crystal; space group; case; theory; remark; result; measured
α-sodium antimony disulfide(010) surface; -; Na-terminated, with Sb beneath, from the bulk band edges; DFT-HSE06; -; surface electron affinity 3.11 eV; -
LaIrO3; Pnma; (100) surface, ending in 2 O over La, from the bulk band edges; DFT-r2SCAN; -; surface electron affinity 2.76 eV; -
Sr3B2S6(001) surface; C2/c; S-terminated, with Sr beneath, from the bulk band edges; DFT-HSE06; -; surface electron affinity 2.04 eV; -
rubidium metavanadate (RbVO3); Pbcm; (010) slab, O-terminated, with Rb beneath, from the bulk band edges; DFT-HSE06; -; surface electron affinity 2.82 eV; -
NaGdSe2(11-20) surface; R-3m; slab thickness = 4.1 Å; DFT-r2SCAN; -; surface electron affinity 2.76 eV; -
Hf2Pt2InSb; I-42d; (112) surface, ending in 2 Hf over 2 Pt, from the bulk band edges; DFT-r2SCAN; -; surface electron affinity 2.68 eV; -
Pt2Se3Te; P2/m; sheet, 1 layer; DFT-HSE06; doubtful: this k-mesh is coarse for a metal; surface electron affinity 4.64 eV; -
6H-ZnS; P63mc; (21-30) surface, ending in half a plane of ZnS over ZnS, from the bulk band edges; DFT-r2SCAN; -; surface electron affinity 3.62 eV; ZnS (cubic, F-43m): surface electron affinity 3.9 eV (298 K)
stannite-type Cu2FeGeS4(001) surface; -; terminated by a half layer of Cu, with 2 S beneath, from the bulk band edges; DFT-HSE06; -; surface electron affinity 3.56 eV; -
RbH2PO3; P21/c; (011) surface, ending in H over H and O, from the bulk band edges; DFT-r2SCAN; -; surface electron affinity -0.28 eV; -
barium indium tantalate (Ba2InTaO6); Fm-3m; (111) slab, terminated by a half layer of In, with BaO3 beneath, from the bulk band edges; DFT-r2SCAN; -; surface electron affinity -0.36 eV; -
InAl2PSb2(11-20) surface; P3m1; slab thickness = 10.7 Å; HISS; doubtful: this k-mesh is coarse for a metal; surface electron affinity 4.07 eV; -
3R delafossite YCuO2(11-20) surface; -; YCuO2-terminated, with YCuO2 beneath, from the bulk band edges; DFT-r2SCAN; -; surface electron affinity 1.24 eV; -
trigonal cesium bismuth bromide(0001) surface; -; CsBr3-terminated, with Bi beneath, from the bulk band edges; DFT-HSE06; -; surface electron affinity 3.38 eV; -
zinc orthoborate (Zn3(BO3)2); P-1; (110) slab, ZnO-terminated, with Zn2O3 beneath, from the bulk band edges; DFT-HSE06; -; surface electron affinity 3.16 eV; -
Ni5O8; C2/m; (100) surface, ending in Ni over 4 O, from the bulk band edges; DFT-HSE06; -; surface electron affinity 4.54 eV; -
rosiaite-type strontium metaantimonate(0001) surface; -; terminated by a half layer of Sr, with 3 O beneath, from the bulk band edges; DFT-r2SCAN; -; surface electron affinity 1.49 eV; -
ZrBrCl; -; isolated sheet; SCAN+rVV10; doubtful; electron affinity 3.03 eV; -
(NH4)2NaInF6(110) surface; Fm-3m; terminated by 2 F, with 2 H beneath, from the bulk band edges; DFT-HSE06; -; surface electron affinity 2.38 eV; -
Zn4P6N12Se(211) surface; I-43m; terminated by a half layer of N, with N beneath, from the bulk band edges; DFT-HSE06; -; surface electron affinity 1.74 eV; -
SrGeO3; Pm-3m; (110) surface, ending in half a plane of O over SrGeO, from the bulk band edges; DFT-HSE06; -; surface electron affinity 6.12 eV; -
BaMgSi(101) surface; Pnma; Ba-terminated, with BaSi beneath, from the bulk band edges; DFT-r2SCAN; -; surface electron affinity 1.89 eV; -
trigonal lithium niobate(11-20) surface; -; terminated by a half layer of O, with a half layer of O and O beneath, from the bulk band edges; DFT-r2SCAN; -; surface electron affinity 4.46 eV; LiNbO3 (R3c): surface electron affinity 1.5 eV
thallium chloride (TlCl); Fm-3m; (001) slab, slab thickness = 15.8 Å; DFT-PBEsol; -; surface electron affinity 2.96 eV; -
NiC4N2H8O4; C2/m; sheet, 1 layer; DFT-PBEsol; -; surface electron affinity 3.54 eV; -
tetragonal tungsten trioxide(102) surface; P4/ncc; O-terminated, with O and W beneath, from the bulk band edges; DFT-r2SCAN; -; surface electron affinity 7.62 eV; WO3 (P21/c): surface electron affinity 6.4 eV
Ag2MnTeO6; R3; (0001) surface, ending in Ag over 3 O and Mn, from the bulk band edges; DFT-HSE06; -; surface electron affinity 3.44 eV; -
Ba5Bi3(0001) surface; P63/mcm; terminated by a half layer of Ba, with Ba3Bi3 beneath, from the bulk band edges; r2SCAN+rVV10; -; surface electron affinity 2.03 eV; -
SrAs2O6(10-11) surface; P63/mcm; slab thickness = 7.9 Å; DFT-r2SCAN; -; surface electron affinity 3.56 eV; -
AlGeTe3; P-31m; isolated sheet, number of layers: 2; DFT-r2SCAN; -; surface electron affinity 4.00 eV; -
NaCaAlF6; P321; (10-10) surface, ending in F over F, F and Na, from the bulk band edges; DFT-HSE06; -; surface electron affinity 1.52 eV; -
C16H12CdN10S2; P-1; (010) surface, ending in H over H and C, from the bulk band edges; r2SCAN+rVV10; -; surface electron affinity 2.17 eV; -